According to r²SCAN+rVV10, amorphous Ge34As26Se31Te9 (remark: a learned potential made the glass) has a mean Born charge (As) of -0.10 e, a mean Born charge (Ge) of 2.03 e, a mean Born charge (Se) of -1.80 e and a mean Born charge (Te) of -1.37 e.
According to r²SCAN+rVV10, amorphous Si0.5La0.31Zr0.19O0.942N0.602 (remark: a learned potential made the glass) has a mean Born charge (La) of 4.14 e, a mean Born charge (N) of -2.67 e, a mean Born charge (O) of -2.28 e, a mean Born charge (Si) of 3.23 e and a mean Born charge (Zr) of 4.52 e.
According to r²SCAN+rVV10, amorphous Sb39Te61 (remark: a learned potential made the glass) has a mean Born charge (Sb) of 3.44 e and a mean Born charge (Te) of -2.22 e.
According to r²SCAN+rVV10, amorphous 59Ta2O5·28Al2O3·13Bi2O3 (remark: a learned potential made the glass) has a mean Born charge (Al) of 3.17 e, a mean Born charge (Bi) of 4.23 e, a mean Born charge (O) of -2.32 e and a mean Born charge (Ta) of 5.78 e.
According to r²SCAN+rVV10, amorphous In57Ga24Sn19 oxide (remark: a learned potential made the glass) has a mean Born charge (Ga) of 3.01 e, a mean Born charge (In) of 3.29 e, a mean Born charge (O) of -2.11 e and a mean Born charge (Sn) of 4.02 e.
At the r²SCAN+rVV10 level, amorphous Ge26As5Te44Se25 (remark: a learned potential made the glass) shows a mean Born charge (As) of 1.09 e, a mean Born charge (Ge) of 2.25 e, a mean Born charge (Se) of -1.59 e and a mean Born charge (Te) of -0.54 e.
According to r²SCAN+rVV10, amorphous 89Ta2O5·11La2O3 (remark: a learned potential made the glass) has a mean Born charge (La) of 4.62 e, a mean Born charge (O) of -2.44 e and a mean Born charge (Ta) of 5.99 e.
At the r²SCAN+rVV10 level, amorphous As39S61 (remark: a learned potential made the glass) shows a mean Born charge (As) of 1.90 e and a mean Born charge (S) of -1.23 e.
According to r²SCAN+rVV10, amorphous 50.4In2O3·22.6SiO2·15SnO2·12ZnO (remark: a learned potential made the glass) has a mean Born charge (In) of 3.26 e, a mean Born charge (O) of -2.05 e, a mean Born charge (Si) of 3.28 e, a mean Born charge (Sn) of 3.96 e and a mean Born charge (Zn) of 2.16 e.
According to r²SCAN+rVV10, amorphous (Al2O3)0.68(Lu2O3)0.32 (remark: a learned potential made the glass) has a mean Born charge (Al) of 2.76 e, a mean Born charge (Lu) of 3.54 e and a mean Born charge (O) of -2.00 e.
At the r²SCAN+rVV10 level, amorphous Ge20Te45S35 (remark: a learned potential made the glass; the alloy has partly unmixed) shows a mean Born charge (Ge) of 2.74 e, a mean Born charge (S) of -1.67 e and a mean Born charge (Te) of 0.08 e.
According to r²SCAN+rVV10, amorphous Si67N17H16 (at.%, 2.361 g/cc) (remark: a learned potential made the glass) has a mean Born charge (H) of -0.54 e, a mean Born charge (N) of -3.19 e and a mean Born charge (Si) of 0.95 e.
At the r²SCAN+rVV10 level, amorphous 70HfO2·30BaO (remark: a learned potential made the glass) shows a mean Born charge (Ba) of 2.81 e, a mean Born charge (Hf) of 4.62 e and a mean Born charge (O) of -2.39 e.
According to r²SCAN+rVV10, amorphous 25In2O3·28.7SnO2·28.7ZnO·17.5WO3 (remark: a learned potential made the glass) has a mean Born charge (In) of 3.38 e, a mean Born charge (O) of -2.08 e, a mean Born charge (Sn) of 4.03 e, a mean Born charge (W) of 5.52 e and a mean Born charge (Zn) of 2.19 e.
At the r²SCAN+rVV10 level, amorphous 42.4MgO·36.4SiO2·16.4B2O3·4.8Al2O3 (remark: a learned potential made the glass) shows a mean Born charge (Al) of 2.74 e, a mean Born charge (B) of 2.10 e, a mean Born charge (Mg) of 2.04 e, a mean Born charge (O) of -1.65 e and a mean Born charge (Si) of 3.09 e.
At the r²SCAN+rVV10 level, amorphous Ge11Sb31Se25S33 (remark: a learned potential made the glass) shows a mean Born charge (Ge) of 2.53 e, a mean Born charge (S) of -2.09 e, a mean Born charge (Sb) of 2.70 e and a mean Born charge (Se) of -1.74 e.
At the r²SCAN+rVV10 level, amorphous 34.2In2O3·34.9GeO2·30.9SiO2 (remark: a learned potential made the glass) shows a mean Born charge (Ge) of 3.41 e, a mean Born charge (In) of 3.25 e, a mean Born charge (O) of -1.88 e and a mean Born charge (Si) of 3.24 e.
At the r²SCAN+rVV10 level, amorphous 37.3ZnO·18Ga2O3·15.3In2O3·29.3SnO2 (remark: a learned potential made the glass) shows a mean Born charge (Ga) of 2.96 e, a mean Born charge (In) of 3.25 e, a mean Born charge (O) of -2.06 e, a mean Born charge (Sn) of 3.98 e and a mean Born charge (Zn) of 2.16 e.
At the r²SCAN+rVV10 level, amorphous 71.3ZnO·9.8Ga2O3·13.8SiO2·5.2In2O3 (remark: a learned potential made the glass) shows a mean Born charge (Ga) of 2.84 e, a mean Born charge (In) of 3.23 e, a mean Born charge (O) of -1.97 e, a mean Born charge (Si) of 3.19 e and a mean Born charge (Zn) of 2.11 e.
According to r²SCAN+rVV10, amorphous Hf82Zr10La8 oxide (remark: a learned potential made the glass) has a mean Born charge (Hf) of 4.97 e, a mean Born charge (La) of 4.35 e, a mean Born charge (O) of -2.52 e and a mean Born charge (Zr) of 5.09 e.
At the r²SCAN+rVV10 level, amorphous Al0.62Si0.21B0.17O0.689N0.611 (remark: a learned potential made the glass) shows a mean Born charge (Al) of 2.77 e, a mean Born charge (B) of 1.98 e, a mean Born charge (N) of -2.23 e, a mean Born charge (O) of -1.95 e and a mean Born charge (Si) of 3.15 e.